ordered W0.5Mo0.5SSe (P-6m2); optB88-vdW; cell volume V (6 atoms) 119.5 Å³
Pt5HgAl2 (Cmmm); PBEsol; cell volume V (16 atoms) 243.4 Å³
Pb2BiVO6 (Cmc21); r2SCAN; unit cell volume 658.8 Å³; number of formula units Z 4; volume per atom 16.47 Å³
AgVI3 (R3c); r2SCAN+U+rVV10; volume of the unit cell (hexagonal axes, Z = 6) 927.3 Å³
Ga2B4As3Sb3 (P3m1); PBEsol; unit cell volume (12 atoms) 223.6 Å³; volume per atom 18.63 Å³
Sc3Mg2Ir (Cmmm); r2SCAN; unit-cell volume (Z = 4) 494.2 Å³
fcc Pt; r2SCAN; unit cell volume 61.65 Å³; number of atoms in the cell 4; volume per atom 15.41 Å³
Ag3Sn4 (I4/mmm); r2SCAN; cell volume 321.9 Å³; number of formula units Z 2; volume per atom 23.00 Å³
SnVAsO6 (P312); r2SCAN+rVV10 (remark: not the ground state); conventional cell volume (Z = 1) 92.91 Å³; volume per atom 10.32 Å³
Lu3NbO7 (Pnma); r2SCAN; volume of the conventional unit cell (44 atoms) 557.7 Å³
BaCaCu (P4/nmm); PET-OMAD-S (machine-learned potential); conventional cell volume 190.9 Å³; number of atoms in the cell 6
Ag3Pd (Pm-3m); EAM (force field); cell volume 65.37 Å³; number of formula units Z 1; volume per atom 16.34 Å³